Calculated properties

When Ti2VMoTe5 (P21/m) is calculated with r²SCAN+rVV10, the unit cell volume is 430.2 Å³ and the number of atoms in the cell is 18. We ran r²SCAN+U+rVV10 on Co2(AsO4)F (I41/amd) and found that its volume of the unit cell is 389.8 Å³, its number of formula units Z is 4 and its volume per atom is 12.18 Å³. When CaLa2InO (P4/mmm) is calculated with SG4, the cell volume is 122.1 Å³ and the number of atoms in the cell is 5. When Pb3Zn3S2Se4 (P3m1) is calculated with PET-MAD-S 1.6 (machine-learned potential), the unit cell volume is 343.6 Å³, the number of atoms in the cell is 12 and the volume per atom is 28.63 Å³. When Ba2ZnF6 (I4/mmm) is calculated with r²SCAN, the unit cell volume is 271.3 Å³ and the number of formula units Z is 2. We ran r²SCAN+rVV10 on Ba2CdAs2 (Cmc21) and found that its unit cell volume (20 atoms) is 645.0 Å³. We ran r²SCAN+SOC on NaPd2 (Fd-3m) and found that its volume of the unit cell (Z = 8) is 425.0 Å³ and its volume per atom is 17.71 Å³. When ordered In0.75Al0.25P (I-42m) is calculated with r²SCAN+rVV10, the conventional cell volume (16 atoms) is 385.0 Å³. We ran WC on B3 AlSb and found that its unit cell volume is 233.3 Å³ and its number of formula units Z is 4. We ran rev-vdW-DF2 on HfZrSn2Se8 (I-4m2) and found that its unit cell volume is 673.8 Å³, its number of formula units Z is 2 and its volume per atom is 28.08 Å³. We ran r²SCAN on GaInAsSb (P3m1) and found that its unit-cell volume (12 atoms) is 344.8 Å³. When rhombohedral Bi2Se3 is calculated with optB86b-vdW, the unit cell volume (hexagonal axes, 15 atoms) is 435.0 Å³. When AlWO4 (P21/c) is calculated with r²SCAN+U, the volume of the unit cell is 241.4 Å³, the number of atoms in the cell is 24 and the volume per atom is 10.06 Å³. When HfV2N (P4/nmm) is calculated with PET-OMat-S (machine-learned potential), the unit cell volume (8 atoms) is 103.1 Å³. We ran r²SCAN on NaHgPS4 (I-4) and found that its unit cell volume is 375.7 Å³ and its number of atoms in the cell is 14. When CuTa2S4 (P3m1) is calculated with r²SCAN+rVV10, the cell volume is 123.1 Å³ and the number of formula units Z is 1. When Ba2TaS4 (I4/mmm) is calculated with r²SCAN+rVV10, the unit cell volume is 359.5 Å³ and the number of atoms in the cell is 14. We ran vdW-DF-cx on Pt3B (P6322) and found that its unit cell volume is 108.7 Å³ and its number of atoms in the cell is 8. When Ta2O5 (Pbam) is calculated with MACE-MPA-0+D3(BJ) (machine-learned potential) (remark: doubtful: it relaxed to a cell whose proportions differ from the given one's by over 8%), the volume of the conventional unit cell is 231.8 Å³ and the number of formula units Z is 2. We ran HSE06 on KInBr4 (Pnna) and found that its unit cell volume is 928.3 Å³, its number of atoms in the cell is 24 and its volume per atom is 38.68 Å³. We ran PBEsol on ZrVMo (P3m1) and found that its volume of the unit cell is 49.43 Å³ and its number of formula units Z is 1. When GeSb2SeTe3 (Cm) is calculated with rev-vdW-DF2, the unit cell volume is 836.5 Å³, the number of formula units Z is 4 and the volume per atom is 29.88 Å³. We ran r²SCAN on Ag2Se (Cmce) and found that its cell volume is 249.1 Å³ and its number of atoms in the cell is 12. When Nd2OsSi2 (C2/m) is calculated with r²SCAN+rVV10, the unit-cell volume is 427.8 Å³ and the number of formula units Z is 4.